First-principles data

Within r2SCAN meta-GGA, orthorhombic NbAgS3 in Cmcm, no. 63 is found to have a Pugh's ratio B/G of 2.45, a speed of sound (longitudinal) of 5.09 km/s, a speed of sound (transverse waves) of 2.62 km/s, an average speed of sound of 2.93 km/s, a TD of 329 K and a theoretical minimum κL of 0.82 W/(m·K).
tetragonal Zn3Hf2Sc in P4/mmm, no. 123 was studied in r2SCAN meta-GGA (remark: metallic, and in good metals electrons carry most of the heat), where its Pugh's ratio B/G equals 2.20, its speed of sound (longitudinal) equals 4.34 km/s, its speed of sound (transverse waves) equals 2.31 km/s, its average speed of sound equals 2.58 km/s, its TD equals 294 K and its theoretical minimum κL equals 0.73 W/(m·K).
Within r2SCAN meta-GGA, rhombohedral Sc6O2N in R-3, no. 148 (remark: metallic, and in good metals electrons carry most of the heat) is found to have a Pugh's ratio B/G of 1.55, a speed of sound (longitudinal) of 7.41 km/s, a speed of sound (transverse waves) of 4.36 km/s, an average speed of sound of 4.83 km/s, a TD of 573 K and a theoretical minimum κL of 1.4 W/(m·K).
tetragonal Ir3RhLa2Si4 in P-4m2, no. 115 was studied in r2SCAN meta-GGA (remark: metallic, and in good metals electrons carry most of the heat), where its Pugh's ratio B/G equals 2.57, its speed of sound (longitudinal) equals 5.06 km/s, its speed of sound (transverse waves) equals 2.56 km/s, its average speed of sound equals 2.87 km/s, its TD equals 329 K and its theoretical minimum κL equals 0.84 W/(m·K).
Ca3Nb4O12F2 in R-3m was studied in r2SCAN meta-GGA, where its Pugh's ratio B/G equals 1.50, its speed of sound (longitudinal) equals 7.77 km/s, its speed of sound (transverse waves) equals 4.61 km/s, its average speed of sound equals 5.11 km/s, its TD equals 639 K and its theoretical minimum κL equals 1.7 W/(m·K).
Tl2PbCr2O8 in R-3m was studied in r2SCAN meta-GGA, where its Pugh's ratio B/G equals 4.07, its speed of sound (longitudinal) equals 2.78 km/s, its speed of sound (transverse waves) equals 1.20 km/s, its average speed of sound equals 1.35 km/s, its TD equals 160 K and its theoretical minimum κL equals 0.45 W/(m·K).
Within r²SCAN+rVV10, orthorhombic SrLiSb in Pnma, no. 62 is found to have a Pugh's ratio B/G of 1.27, a speed of sound (longitudinal) of 4.16 km/s, a speed of sound (transverse waves) of 2.58 km/s, an average speed of sound of 2.84 km/s, a TD of 282 K and a theoretical minimum κL of 0.57 W/(m·K).
Within r2SCAN meta-GGA, orthorhombic Zn3ZrHf in Cmcm, no. 63 (remark: metallic, and in good metals electrons carry most of the heat) is found to have a Pugh's ratio B/G of 1.64, a speed of sound (longitudinal) of 4.92 km/s, a speed of sound (transverse waves) of 2.85 km/s, an average speed of sound of 3.17 km/s, a TD of 363 K and a theoretical minimum κL of 0.88 W/(m·K).
Within r²SCAN+U, tetragonal TiMnSr3O7 in I4mm, no. 107 is found to have a Pugh's ratio B/G of 1.61, a speed of sound (longitudinal) of 7.26 km/s, a speed of sound (transverse waves) of 4.23 km/s, an average speed of sound of 4.70 km/s, a TD of 602 K and a theoretical minimum κL of 1.6 W/(m·K).
Within r2SCAN meta-GGA, CaSiP2 in P41212 is found to have a Pugh's ratio B/G of 1.71, a speed of sound (longitudinal) of 6.71 km/s, a speed of sound (transverse waves) of 3.84 km/s, an average speed of sound of 4.27 km/s, a TD of 460 K and a theoretical minimum κL of 1.0 W/(m·K).
rhombohedral GaAgBa2 in R3m, no. 160 was studied in r²SCAN+rVV10 (remark: metallic, and in good metals electrons carry most of the heat), where its Pugh's ratio B/G equals 2.38, its speed of sound (longitudinal) equals 2.18 km/s, its speed of sound (transverse waves) equals 1.13 km/s, its average speed of sound equals 1.27 km/s, its TD equals 111 K and its theoretical minimum κL equals 0.21 W/(m·K).
tetragonal CuPd3Ti2 in P4mm, no. 99 was studied in r2SCAN meta-GGA (remark: metallic, and in good metals electrons carry most of the heat), where its Pugh's ratio B/G equals 3.03, its speed of sound (longitudinal) equals 5.29 km/s, its speed of sound (transverse waves) equals 2.53 km/s, its average speed of sound equals 2.85 km/s, its TD equals 346 K and its theoretical minimum κL equals 0.96 W/(m·K).